DFT results

Q: What does r2SCAN+U shifted to the HSE06 gap give for Tl₂WCl₂F₄ (C2/m)?
A: The refractive index at long wavelengths is 1.92, the electronic permittivity is 3.70, the refractive index at 589 nm is 1.98, the birefringence at long wavelengths is 0.092, the birefringence at 589 nm is 0.102 and the onset of direct absorption at 1 per μm is 3.48 eV.

Q: What does r2SCAN shifted to the HSE06 gap give for ThZrN₂Te (P2₁/m)?
A: The refractive index at long wavelengths is 2.84, the electronic permittivity is 8.08, the refractive index at 589 nm is 3.12, the birefringence at long wavelengths is 0.253, the birefringence at 589 nm is 0.352 and the onset of direct absorption at 1 per μm is 2.60 eV.

Q: What does r2SCAN shifted to the HSE06 gap + spin-orbit coupling give for Pb₄CdTe₅ (I4/mmm)?
A: The refractive index at long wavelengths is 5.44, the electronic permittivity is 29.6, the refractive index at 589 nm is 4.79, the birefringence at long wavelengths is 0.077, the birefringence at 589 nm is 1.489 and the onset of direct absorption at 1 per μm is 0.55 eV.

Q: What does r2SCAN shifted to the HSE06 gap give for Tl3BiNp2O9 (P-3m1)?
A: The refractive index at long wavelengths is 2.56, the electronic permittivity is 6.57, the refractive index at 589 nm is 2.77, the birefringence at long wavelengths is 0.005, the birefringence at 589 nm is 0.007 and the onset of direct absorption at 1 per μm is 2.75 eV.

Q: What does r2SCAN shifted to the HSE06 gap give for RbNaO (P4/nmm)?
A: The refractive index at long wavelengths is 1.73, the electronic permittivity is 3.00, the refractive index at 589 nm is 1.77, the birefringence at long wavelengths is 0.024, the birefringence at 589 nm is 0.025 and the Abbe number is 23.

Q: What does r2SCAN+U+rVV10 shifted to the HSE06 gap give for Tl₂VBr₂Cl₄ (C2/m)?
A: The refractive index at long wavelengths is 2.29, the electronic permittivity is 5.26, the refractive index at 589 nm is 2.74, the birefringence at long wavelengths is 0.067, the birefringence at 589 nm is 0.344 and the onset of direct absorption at 1 per μm is 1.78 eV.

Q: What does r2SCAN shifted to the HSE06 gap give for KBa₃NbO₆ (R3̄c)?
A: The refractive index at long wavelengths is 1.97, the electronic permittivity is 3.89, the refractive index at 589 nm is 2.02, the birefringence at long wavelengths is 0.022, the birefringence at 589 nm is 0.024 and the Abbe number is 29.

Q: What does r2SCAN shifted to the HSE06 gap give for NdPm₂SmN₄ (P2/m)?
A: The refractive index at long wavelengths is 3.75, the electronic permittivity is 14.1, the refractive index at 589 nm is 2.70, the birefringence at long wavelengths is 0.003, the birefringence at 589 nm is 0.012 and the onset of direct absorption at 1 per μm is 0.67 eV.

Q: What does r2SCAN shifted to the HSE06 gap give for monoclinic BIT?
A: The refractive index at long wavelengths is 2.38, the electronic permittivity is 5.65, the refractive index at 589 nm is 2.46, the birefringence at long wavelengths is 0.058, the birefringence at 589 nm is 0.068 and the Abbe number is 23.
As measured, Bi4Ti3O12 (phase not stated) has a refractive index of 2.59 (single crystal).

Q: What does r2SCAN+rVV10 shifted to the HSE06 gap give for MgMnSe2 (R3m)?
A: The refractive index at long wavelengths is 2.22, the electronic permittivity is 4.94, the refractive index at 589 nm is 2.34, the birefringence at long wavelengths is 0.045, the birefringence at 589 nm is 0.067 and the Abbe number is 13.

Task: estimate the r2SCAN+rVV10 shifted to the HSE06 gap result for PbTm₂Se₄ (Pnma).
Answer: refractive index at long wavelengths 2.82, electronic permittivity 7.96, refractive index at 589 nm 3.10, birefringence at long wavelengths 0.021, birefringence at 589 nm 0.012 and onset of direct absorption at 1 per μm 3.05 eV

Q: What does r2SCAN shifted to the HSE06 gap give for monocalcium gallate (CaGa₂O₄) (Pbcm)?
A: The refractive index at long wavelengths is 1.86, the electronic permittivity is 3.46, the refractive index at 589 nm is 1.89, the birefringence at long wavelengths is 0.066, the birefringence at 589 nm is 0.067 and the Abbe number is 38.
Measurements on CaGa2O4 (phase not stated) find a refractive index of 1.751 (at 589 nm, least principal value).

Task: estimate the r2SCAN shifted to the HSE06 gap result for K₃Ca₂BiO₆ (C2/m).
Answer: refractive index at long wavelengths 1.86, electronic permittivity 3.47, refractive index at 589 nm 1.92, birefringence at long wavelengths 0.063, birefringence at 589 nm 0.076 and Abbe number 18

Task: estimate the r2SCAN+rVV10 shifted to the HSE06 gap result for SiH2Cl2 (Fdd2).
Answer: refractive index at long wavelengths 1.62, electronic permittivity 2.61, refractive index at 589 nm 1.63, birefringence at long wavelengths 0.119, birefringence at 589 nm 0.126 and Abbe number 49

Q: What does r2SCAN+U shifted to the HSE06 gap give for TlFe(CO₃)₂ (R3̄)?
A: The refractive index at long wavelengths is 1.91, the electronic permittivity is 3.64, the refractive index at 589 nm is 1.98, the birefringence at long wavelengths is 0.201, the birefringence at 589 nm is 0.226 and the Abbe number is 14.

Q: What does r2SCAN shifted to the HSE06 gap give for Ti₂ON₂ (P1)?
A: The refractive index at long wavelengths is 2.99, the electronic permittivity is 8.92, the refractive index at 589 nm is 3.30, the birefringence at long wavelengths is 0.026, the birefringence at 589 nm is 0.035 and the onset of direct absorption at 1 per μm is 2.65 eV.

Task: estimate the r2SCAN+rVV10 shifted to the HSE06 gap result for C₂H₈CaN₈O₆ (C2/c).
Answer: refractive index at long wavelengths 1.73, electronic permittivity 2.99, refractive index at 589 nm 1.77, birefringence at long wavelengths 0.244, birefringence at 589 nm 0.271 and Abbe number 24

Q: What does r2SCAN shifted to the HSE06 gap give for FeSeS (Pmn2₁)?
A: The refractive index at long wavelengths is 3.70, the electronic permittivity is 13.7, the refractive index at 589 nm is 4.48, the birefringence at long wavelengths is 0.396, the birefringence at 589 nm is 0.662 and the onset of direct absorption at 1 per μm is 2.30 eV.

Task: estimate the r2SCAN+rVV10 shifted to the HSE06 gap result for K2ThP2 (P-3m1).
Answer: refractive index at long wavelengths 2.81, electronic permittivity 7.91, refractive index at 589 nm 3.94, birefringence at long wavelengths 0.253, birefringence at 589 nm 0.852 and onset of direct absorption at 1 per μm 1.93 eV

Task: estimate the r2SCAN shifted to the HSE06 gap result for KLi₂SnF₈ (P1̄).
Answer: refractive index at long wavelengths 1.42, electronic permittivity 2.00, refractive index at 589 nm 1.43, birefringence at long wavelengths 0.131, birefringence at 589 nm 0.153 and Abbe number 42

Q: What does r2SCAN shifted to the HSE06 gap give for BaY(PO₄)₂ (C2/m)?
A: The refractive index at long wavelengths is 1.84, the electronic permittivity is 3.38, the refractive index at 589 nm is 2.68, the birefringence at long wavelengths is 0.575, the birefringence at 589 nm is 2.298 and the onset of direct absorption at 1 per μm is 2.11 eV.

Task: estimate the r2SCAN shifted to the HSE06 gap result for PtSnTe (P2₁3).
Answer: refractive index at long wavelengths 5.24, electronic permittivity 27.4, refractive index at 589 nm 5.59, onset of direct absorption at 1 per μm 0.53 eV, calculated onset above band gap 0.28 eV and onset of direct absorption at 10 per μm 1.10 eV

Task: estimate the r2SCAN+rVV10 shifted to the HSE06 gap result for Cd₃In₂Br₈ (C2/m).
Answer: refractive index at long wavelengths 2.06, electronic permittivity 4.25, refractive index at 589 nm 2.16, birefringence at long wavelengths 0.082, birefringence at 589 nm 0.112 and Abbe number 13

Q: What does r2SCAN+rVV10 shifted to the HSE06 gap give for TlLaI (P-3m1)?
A: The refractive index at long wavelengths is 3.51, the electronic permittivity is 12.3, the refractive index at 589 nm is 3.52, the birefringence at long wavelengths is 0.369, the birefringence at 589 nm is 0.061 and the onset of direct absorption at 1 per μm is 1.28 eV.

Task: estimate the r2SCAN shifted to the HSE06 gap + spin-orbit coupling result for Fr₅NpO₆ (C2/m).
Answer: refractive index at long wavelengths 1.92, electronic permittivity 3.67, refractive index at 589 nm 1.96, birefringence at long wavelengths 0.027, birefringence at 589 nm 0.030 and Abbe number 25

Q: What does r2SCAN+U shifted to the HSE06 gap give for Zn₃CoFe₈O₁₆ (P4̄m2)?
A: The refractive index at long wavelengths is 2.18, the electronic permittivity is 4.73, the refractive index at 589 nm is 2.29, the birefringence at long wavelengths is 0.014, the birefringence at 589 nm is 0.025 and the onset of direct absorption at 1 per μm is 2.97 eV.

Q: What does r2SCAN+U shifted to the HSE06 gap give for RbLiCoO3 (Cmcm)?
A: The refractive index at long wavelengths is 2.20, the electronic permittivity is 4.84, the refractive index at 589 nm is 2.55, the birefringence at long wavelengths is 0.251, the birefringence at 589 nm is 0.504 and the onset of direct absorption at 1 per μm is 2.20 eV.

Task: estimate the r2SCAN shifted to the HSE06 gap result for SnSb₄O₁₂ (I4/mmm).
Answer: refractive index at long wavelengths 1.96, electronic permittivity 3.86, refractive index at 589 nm 2.03, birefringence at long wavelengths 0.039, birefringence at 589 nm 0.035 and onset of direct absorption at 1 per μm 3.02 eV

Task: estimate the r2SCAN+rVV10 shifted to the HSE06 gap result for Cs2LaCeS4 (P2/m).
Answer: refractive index at long wavelengths 2.00, electronic permittivity 3.98, refractive index at 589 nm 2.05, birefringence at long wavelengths 0.065, birefringence at 589 nm 0.075 and Abbe number 26

Task: estimate the r2SCAN+U+rVV10 shifted to the HSE06 gap result for manganese(IV) fluoride (MnF₄) (P2₁/c).
Answer: refractive index at long wavelengths 1.73, electronic permittivity 2.98, refractive index at 589 nm 1.76, birefringence at long wavelengths 0.063, birefringence at 589 nm 0.068 and Abbe number 29

Q: What does r2SCAN shifted to the HSE06 gap give for MgSnGeO₅ (C2/c)?
A: The refractive index at long wavelengths is 1.81, the electronic permittivity is 3.26, the refractive index at 589 nm is 1.83, the birefringence at long wavelengths is 0.015, the birefringence at 589 nm is 0.014 and the Abbe number is 42.

Q: What does r2SCAN+rVV10 shifted to the HSE06 gap give for Cs₂(OH)Br (P2₁/m)?
A: The refractive index at long wavelengths is 1.63, the electronic permittivity is 2.66, the refractive index at 589 nm is 1.65, the birefringence at long wavelengths is 0.009, the birefringence at 589 nm is 0.009 and the Abbe number is 43.